Calculations on ScHf2Zr2 [C2/m] with r²SCAN yield a density of states within about 0.4 eV of the Fermi level of 1.349 states/eV per atom, a highest zone-centre vibration of the computed cell of 199.8 cm⁻¹ and an energy of mixing from ScZr4 and ScHf4 in the I4/m structure of 0.367 meV/atom.